Simulation summary

| formula | space group | system | theory | net moment change per monovacancy (ΔM_vac) [μ_B] |
|---|---|---|---|---|
| BeTh₄Zr₂Cl₁₂ | P1̄ | neutral Cl vacancy (V_Cl) | r²SCAN+rVV10 | 1 |
| CrUO₄ (chromium uranate) | Pbcn | neutral O vacancy (V_O) | r²SCAN+U | 2 |
| Zr₄CuN₂ | Cmcm | neutral N vacancy (V_N) | r2SCAN meta-GGA | 0.00 |
| BaGa2Se4 | Cccm | neutral Ga vacancy | r2SCAN meta-GGA | 1 |
| PdThS3 | Pnma | neutral S vacancy | r²SCAN+rVV10 | 0.00 |
| In₂TeSe₄ | I4/m | neutral Te vacancy (V_Te) | r²SCAN+rVV10 | 0.00 |
| Li₃CdAsSe | R3̄m | neutral Se vacancy (V_Se) | r²SCAN+rVV10 | 0.00 |
| In₅As₃Se₃ | Cm | neutral Se vacancy (V_Se) | r²SCAN+rVV10 | 0.00 |
| Ag₃PbSe₄ | I4̄2m | neutral Ag vacancy (V_Ag) | r²SCAN+rVV10 | 0.00 |
| AgIn2AsSe2 | I-4m2 | neutral In vacancy | r²SCAN+rVV10 | 0.00 |
| MnV₂O₅ | Cmcm | neutral vanadium vacancy (Vac_V) | r²SCAN+U | 5 |
| Ag₃InGa₂Se₆ | I4̄ | neutral Ag vacancy (V_Ag) | r²SCAN+rVV10 | 0.00 |
| WAlB | Cmcm | neutral Al vacancy | r2SCAN meta-GGA | 0.00 |
| BeAl2SiN4 | Pc | neutral Si vacancy | r2SCAN meta-GGA | 0.00 |
| MgHf3Pt2 | Fd-3m | neutral Hf vacancy | r2SCAN meta-GGA | 0.00 |
| Ti₂GeN | P6₃/mmc | neutral N vacancy (V_N) | r2SCAN meta-GGA | 0.00 |